Simulation summary

According to PBEsol, harmonic, at constant volume, LiCa2Pt2 [Immm] has a harmonic Cv(298 K) from PBEsol of 115.5 J/(mol K).